Simulation summary

monoclinic Mg$_{2}$Ti$_{3}$VS$_{8}$ in Cm | r2SCAN meta-GGA | DOS at the Fermi level: 0.19 per eV per atom
zinc blende gallium antimonide, under +2.25% shear between [110] and [001] | r2SCAN meta-GGA | lowest Γ-point phonon frequency excluding acoustic modes (imaginary reported as negative): 220.2 1/cm
orthorhombic ordered WSi$_{1.75}$Ge$_{0.25}$ in Imm2 | DFT (PBEsol) | average DOS within approximately ±0.4 eV of the Fermi level: 0.145 states/eV per atom | isotropic shear modulus μ (Hill approximation): 194.1 GPa | Young's modulus (Voigt–Reuss–Hill average): 453.2 GPa | max. Γ phonon freq. (computed cell): 434.9 1/cm | mixing energy relative to WSi$_{2}$ and WGe$_{2}$ in the I4/mmm structure: 9.753 meV per atom | isotropic Poisson ratio (VRH): 0.167
tetragonal Pd$_{2}$PtAg$_{9}$ in P4/mmm | r2SCAN meta-GGA | DOS at the Fermi level: 0.29 per eV per atom
orthorhombic Hf$_{2}$ZrTaSi$_{2}$ in Fmm2, niobium-on-hafnium substitution (Nb$_{\mathrm{Hf}}$), 1 of 12 replaced | r2SCAN meta-GGA | average DOS within approximately ±0.4 eV of the Fermi level: 0.425 states/eV per atom
hexagonal MoNiCu in P-6m2 | r2SCAN meta-GGA | volume per atom: 12.3 Å³ per atom
rhombohedral CsGeI$_{3}$ (cesium germanium iodide) in R3m, based on the r²SCAN-rVV10 crystal structure | DD-r2SCANH with spin-orbit coupling | computed minimum direct band gap: 1.18 eV [experiment: band gap = 1.6 eV]
Hf$_{0.87}$Zr$_{0.13}$O$_{x}$ glass | r2SCAN+rVV10 (remark: a learned potential made the glass) | constant-volume specific heat (harmonic approximation, 500 K): 0.336 J/g·K | constant-volume specific heat (harmonic approximation, 600 K): 0.347 J/g·K
orthorhombic MgCoBO$_{4}$ in Pnma, oxygen vacancy (V$_{\mathrm{O}}$), Wyckoff site 4c, atomic coordinates 0.05, 0.25, 0.74 | r2SCAN with HSE06 band edges | (+/0) defect level above the top of the valence band: 2.54 eV | (+/0) defect level below the bottom of the conduction band: 1.86 eV
tetragonal Rb$_{4}$VTe$_{4}$ in P4$_{2}$/nmc | r2SCAN+rVV10 | Te 5p electron count per atom (filled states): 4.9 | Te 5p-band center vs. VBM (occupied states): -1.68 eV
cubic V$_{2}$MoMn in F-43m | HSE06 hybrid DFT | computed energy band gap: 0.00 eV
rhombohedral ordered HgTe$_{0.8}$S$_{0.2}$ in R3m, CB electrons | r2SCAN with spin–orbit coupling (remark: The undoped crystal's own electrons and holes change the coefficient by 10 μV/K or more up to 10¹⁹ per cm³ at 300 K, up to 10²⁰ at 600 K and up to 10²⁰ at 900 K, and the second set's often at heavier doping and lower temperature too. Those values hang on the gap, and on giving electrons and holes the same relaxation time. r2SCAN usually makes a gap too narrow) | Seebeck coefficient at 300 K and a carrier concentration of 1e+19 cm⁻³: -117 μV K⁻¹ | Seebeck coefficient at 300 K and a carrier concentration of 1e+20 cm⁻³: -84 μV K⁻¹
cubic InSb (110) covered by monoclinic Bi$_{2}$In$_{4}$S$_{9}$ (001) | r2SCAN+rVV10 with HSE06 band edges | VBM of Bi$_{2}$In$_{4}$S$_{9}$ relative to InSb: -1.35 eV | CBM of Bi$_{2}$In$_{4}$S$_{9}$ relative to InSb: 0.866 eV
monoclinic CsCdPO$_{4}$ (cesium cadmium phosphate) in P2$_{1}$ | HSE06 hybrid DFT | high-frequency dielectric constant ε$_{∞}$: 2.63 | refraction index: 1.62 | birefringence magnitude: 0.020 | sub-bandgap reflectance: 0.056 | clamped-ion polarisability: 10.4 Å³ per formula unit
tetragonal Li$_{2}$AuTaTe$_{4}$ in P-42m | r2SCAN meta-GGA | formation energy per atom: -0.62 eV/atom
HfNb5InSb in Pmm2 | DFT (PBEsol) | crystallographic density D$_{x}$: 9.85 g/cm3 | energy above the lowest-energy combination of other phases: 70 meV per atom | total density of states (TDOS) at E$_{F}$: 1.35 per eV per atom